Simulation summary

* monoclinic Cd1 Se2 Zn1 in Cm, no. 8, Sm incorporated on the Cd sublattice, 2a site, fractional coordinates 0.24, 0, 0.73, growth limit where the defect forms most readily: r²SCAN+rVV10 with HSE06 band edges formation energy (charge +1, Fermi level at VBM) 0.04 eV, formation energy (charge 0, Fermi level at VBM) 1.87 eV
* monoclinic GaAlO3 in C2/m, interstitial Al, in the growth that favours it most: r²SCAN with HSE06 band edges (remark: further charges may be stable) formation energy (charge +3, Fermi level at VBM) -5.02 eV, formation energy (charge +2, Fermi level at VBM) -1.13 eV, formation energy (charge +1, Fermi level at VBM) 2.51 eV
* rhombohedral As4 Cd1 In4 S1 in R3m, no. 160, S on the As site, 3a site, fractional coordinates 0, 0, 0.95, growth limit where the defect forms most readily: r²SCAN+rVV10 with HSE06 band edges (remark: Its formation energy is below zero at every Fermi level, so either the crystal takes up this defect in bulk, or a competing phase that would limit it isn't listed) formation energy (charge +1, Fermi level at VBM) -0.57 eV, formation energy (charge 0, Fermi level at VBM) -0.11 eV
* trigonal Ag2 Ba1 Mg1 O8 V2 in P3̄, no. 147, O vacancy, 6g position (0.09, 0.33, 0.68), host decomposition products as atomic reservoirs: r²SCAN with HSE06 band edges formation energy (charge +2, Fermi level at VBM) -1.15 eV, formation energy (charge +1, Fermi level at VBM) 1.23 eV, formation energy (charge 0, Fermi level at VBM) 3.66 eV, formation energy (charge -1, Fermi level at VBM) 7.17 eV